[r2SCAN+rVV10] amorphous aluminum niobium oxide (Nb/(Al+Nb) = 0.39) (remark: a learned potential made the glass): harmonic specific heat at 100 K = 0.201 J/g·K, harmonic specific heat at 150 K = 0.332 J/g·K, harmonic specific heat at 200 K = 0.441 J/g·K, harmonic specific heat at 250 K = 0.528 J/g·K, harmonic specific heat at 300 K = 0.595 J/g·K, harmonic specific heat at 400 K = 0.686 J/g·K
[DFT (r2SCAN)] NiY metallic glass (remark: a learned potential made the glass): harmonic specific heat at 500 K = 0.333 J/g·K, harmonic specific heat at 600 K = 0.335 J/g·K
[r2SCAN+rVV10] amorphous N55Si45 at 2.443 g/cm³ (remark: a learned potential made the glass): harmonic specific heat at 500 K = 0.969 J/g·K, harmonic specific heat at 600 K = 1.03 J/g·K
[r2SCAN+rVV10] amorphous Si57Y27Al16 oxide (remark: a learned potential made the glass): harmonic specific heat at 500 K = 0.781 J/g·K, harmonic specific heat at 600 K = 0.824 J/g·K
[r2SCAN+rVV10] a-Si₀.₃₅₁C₀.₆₄₉:H (6 at.% H, 2.788 g/cm3) (remark: a learned potential made the glass): harmonic specific heat at 100 K = 0.143 J/g·K, harmonic specific heat at 150 K = 0.307 J/g·K, harmonic specific heat at 200 K = 0.473 J/g·K, harmonic specific heat at 250 K = 0.625 J/g·K, harmonic specific heat at 300 K = 0.756 J/g·K, harmonic specific heat at 400 K = 0.956 J/g·K
[r2SCAN+rVV10] a-Te-Ge-As-Se (31 at.% Ge, 12 at.% As and 10 at.% Se, balance Te) (remark: a learned potential made the glass): harmonic specific heat at 500 K = 0.247 J/g·K, harmonic specific heat at 600 K = 0.249 J/g·K
[r2SCAN+rVV10] a-IZO (Zn:In = 64:36) (remark: a learned potential made the glass): harmonic specific heat at 100 K = 0.205 J/g·K, harmonic specific heat at 150 K = 0.290 J/g·K, harmonic specific heat at 200 K = 0.353 J/g·K, harmonic specific heat at 250 K = 0.398 J/g·K, harmonic specific heat at 300 K = 0.430 J/g·K, harmonic specific heat at 400 K = 0.468 J/g·K
[r2SCAN+rVV10] amorphous In75Zn25 oxide (remark: a learned potential made the glass): harmonic specific heat at 100 K = 0.178 J/g·K, harmonic specific heat at 150 K = 0.255 J/g·K, harmonic specific heat at 200 K = 0.312 J/g·K, harmonic specific heat at 250 K = 0.353 J/g·K, harmonic specific heat at 300 K = 0.382 J/g·K, harmonic specific heat at 400 K = 0.417 J/g·K
[r2SCAN+rVV10] amorphous tantalum zirconium oxide (Zr/(Ta+Zr) = 0.4) (remark: a learned potential made the glass): harmonic specific heat at 500 K = 0.400 J/g·K, harmonic specific heat at 600 K = 0.414 J/g·K
[r2SCAN+rVV10] amorphous Zn66Al34 oxide (remark: a learned potential made the glass): harmonic specific heat at 100 K = 0.246 J/g·K, harmonic specific heat at 150 K = 0.357 J/g·K, harmonic specific heat at 200 K = 0.446 J/g·K, harmonic specific heat at 250 K = 0.514 J/g·K, harmonic specific heat at 300 K = 0.565 J/g·K, harmonic specific heat at 400 K = 0.633 J/g·K
[r2SCAN+rVV10] a-Se-In-Ge-As (20 at.% In, 10 at.% Ge and 6 at.% As, balance Se) (remark: a learned potential made the glass): harmonic specific heat at 100 K = 0.208 J/g·K, harmonic specific heat at 150 K = 0.246 J/g·K, harmonic specific heat at 200 K = 0.264 J/g·K, harmonic specific heat at 250 K = 0.274 J/g·K, harmonic specific heat at 300 K = 0.279 J/g·K, harmonic specific heat at 400 K = 0.285 J/g·K
[r2SCAN+rVV10] a-Te-Se-Si-Ge (35 at.% Se, 10 at.% Si and 6 at.% Ge, balance Te) (remark: a learned potential made the glass; the alloy has partly unmixed): harmonic specific heat at 500 K = 0.251 J/g·K, harmonic specific heat at 600 K = 0.252 J/g·K
[r2SCAN+rVV10] amorphous hafnium lanthanum aluminum oxide (La/(Hf+La+Al) = 0.24, Al/(Hf+La+Al) = 0.17) (remark: a learned potential made the glass): harmonic specific heat at 100 K = 0.134 J/g·K, harmonic specific heat at 150 K = 0.197 J/g·K, harmonic specific heat at 200 K = 0.246 J/g·K, harmonic specific heat at 250 K = 0.282 J/g·K, harmonic specific heat at 300 K = 0.309 J/g·K, harmonic specific heat at 400 K = 0.344 J/g·K
[r2SCAN+rVV10] a-HfSiAlON (26 at.% Hf, 10.9 at.% Si, 1.9 at.% Al, 30.6 at.% O and 30.6 at.% N) (remark: a learned potential made the glass): harmonic specific heat at 100 K = 0.118 J/g·K, harmonic specific heat at 150 K = 0.176 J/g·K, harmonic specific heat at 200 K = 0.224 J/g·K, harmonic specific heat at 250 K = 0.263 J/g·K, harmonic specific heat at 300 K = 0.293 J/g·K, harmonic specific heat at 400 K = 0.335 J/g·K
[r2SCAN+rVV10] a-IGTO (In:Sn:Ga = 64:24:12) (remark: a learned potential made the glass): harmonic specific heat at 500 K = 0.433 J/g·K, harmonic specific heat at 600 K = 0.446 J/g·K
[r2SCAN+rVV10] amorphous C48B42Si10 at 2.847 g/cm³ (remark: a learned potential made the glass; the glass is under strong stress): harmonic specific heat at 100 K = 0.131 J/g·K, harmonic specific heat at 150 K = 0.303 J/g·K, harmonic specific heat at 200 K = 0.494 J/g·K, harmonic specific heat at 250 K = 0.682 J/g·K, harmonic specific heat at 300 K = 0.853 J/g·K, harmonic specific heat at 400 K = 1.13 J/g·K
[r2SCAN+rVV10] a-Al-B-O (cation ratio Al:B = 51:49) (remark: a learned potential made the glass): harmonic specific heat at 500 K = 1.11 J/g·K, harmonic specific heat at 600 K = 1.19 J/g·K
[r2SCAN+rVV10] amorphous Si38B37H25 at 2.259 g/cm³ (remark: a learned potential made the glass): harmonic specific heat at 100 K = 0.275 J/g·K, harmonic specific heat at 150 K = 0.453 J/g·K, harmonic specific heat at 200 K = 0.621 J/g·K, harmonic specific heat at 250 K = 0.772 J/g·K, harmonic specific heat at 300 K = 0.900 J/g·K, harmonic specific heat at 400 K = 1.09 J/g·K
[r2SCAN+rVV10] a-Se-Ge-Sb (25 at.% Ge and 18 at.% Sb, balance Se) (remark: a learned potential made the glass): harmonic specific heat at 100 K = 0.211 J/g·K, harmonic specific heat at 150 K = 0.248 J/g·K, harmonic specific heat at 200 K = 0.266 J/g·K, harmonic specific heat at 250 K = 0.275 J/g·K, harmonic specific heat at 300 K = 0.280 J/g·K, harmonic specific heat at 400 K = 0.286 J/g·K
[r2SCAN+rVV10] amorphous calcium boron aluminum oxide (B/(Ca+B+Al) = 0.35, Al/(Ca+B+Al) = 0.29) (remark: a learned potential made the glass): harmonic specific heat at 500 K = 0.993 J/g·K, harmonic specific heat at 600 K = 1.05 J/g·K
[r2SCAN+rVV10] a-Se-Sb-Ge (25 at.% Sb and 7 at.% Ge, balance Se) (remark: a learned potential made the glass): harmonic specific heat at 100 K = 0.207 J/g·K, harmonic specific heat at 150 K = 0.240 J/g·K, harmonic specific heat at 200 K = 0.255 J/g·K, harmonic specific heat at 250 K = 0.263 J/g·K, harmonic specific heat at 300 K = 0.268 J/g·K, harmonic specific heat at 400 K = 0.273 J/g·K
[r2SCAN+rVV10] amorphous C91H9 at 2.375 g/cm³ (remark: a learned potential made the glass): harmonic specific heat at 500 K = 1.32 J/g·K, harmonic specific heat at 600 K = 1.51 J/g·K
[r2SCAN+rVV10] amorphous hafnium tantalum barium oxide (Ta/(Hf+Ta+Ba) = 0.31, Ba/(Hf+Ta+Ba) = 0.08) (remark: a learned potential made the glass): harmonic specific heat at 500 K = 0.326 J/g·K, harmonic specific heat at 600 K = 0.337 J/g·K
[DFT (r2SCAN)] CuMo metallic glass (remark: a learned potential made the glass; the alloy has partly unmixed; some cells are partly ordered): harmonic specific heat at 500 K = 0.306 J/g·K, harmonic specific heat at 600 K = 0.308 J/g·K
[r2SCAN+rVV10] amorphous lanthanum aluminum hafnium oxide (Al/(La+Al+Hf) = 0.28, Hf/(La+Al+Hf) = 0.25) (remark: a learned potential made the glass): harmonic specific heat at 500 K = 0.410 J/g·K, harmonic specific heat at 600 K = 0.423 J/g·K
[r2SCAN+rVV10] amorphous Si94N6 at 2.399 g/cm³ (remark: a learned potential made the glass): harmonic specific heat at 500 K = 0.834 J/g·K, harmonic specific heat at 600 K = 0.857 J/g·K
[r2SCAN+rVV10] amorphous silicon boron phosphorus oxide (B/(Si+B+P) = 0.28, P/(Si+B+P) = 0.05) (remark: a learned potential made the glass): harmonic specific heat at 100 K = 0.278 J/g·K, harmonic specific heat at 150 K = 0.427 J/g·K, harmonic specific heat at 200 K = 0.556 J/g·K, harmonic specific heat at 250 K = 0.667 J/g·K, harmonic specific heat at 300 K = 0.762 J/g·K, harmonic specific heat at 400 K = 0.912 J/g·K
[r2SCAN+rVV10] amorphous hafnium silicon aluminum oxide (Si/(Hf+Si+Al) = 0.37, Al/(Hf+Si+Al) = 0.23) (remark: a learned potential made the glass): harmonic specific heat at 500 K = 0.510 J/g·K, harmonic specific heat at 600 K = 0.535 J/g·K
[r2SCAN+rVV10] amorphous zirconium tungsten oxide (W/(Zr+W) = 0.4) (remark: a learned potential made the glass): harmonic specific heat at 500 K = 0.447 J/g·K, harmonic specific heat at 600 K = 0.464 J/g·K
[r2SCAN+rVV10] a-AlSiBaON (26.1 at.% Al, 12.6 at.% Si, 3.4 at.% Ba, 38.2 at.% O and 19.7 at.% N) (remark: a learned potential made the glass): harmonic specific heat at 100 K = 0.206 J/g·K, harmonic specific heat at 150 K = 0.344 J/g·K, harmonic specific heat at 200 K = 0.466 J/g·K, harmonic specific heat at 250 K = 0.569 J/g·K, harmonic specific heat at 300 K = 0.652 J/g·K, harmonic specific heat at 400 K = 0.772 J/g·K
[r2SCAN+rVV10] an amorphous solid of 50.0% Na2O, 50.0% B2O3 by moles (remark: a learned potential made the glass): harmonic specific heat at 100 K = 0.480 J/g·K, harmonic specific heat at 150 K = 0.663 J/g·K, harmonic specific heat at 200 K = 0.797 J/g·K, harmonic specific heat at 250 K = 0.902 J/g·K, harmonic specific heat at 300 K = 0.988 J/g·K, harmonic specific heat at 400 K = 1.12 J/g·K
[r2SCAN+rVV10] a-SiZrBON (28.8 at.% Si, 3.6 at.% Zr, 3.2 at.% B, 54.1 at.% O and 10.3 at.% N) (remark: a learned potential made the glass): harmonic specific heat at 100 K = 0.236 J/g·K, harmonic specific heat at 150 K = 0.375 J/g·K, harmonic specific heat at 200 K = 0.494 J/g·K, harmonic specific heat at 250 K = 0.595 J/g·K, harmonic specific heat at 300 K = 0.679 J/g·K, harmonic specific heat at 400 K = 0.808 J/g·K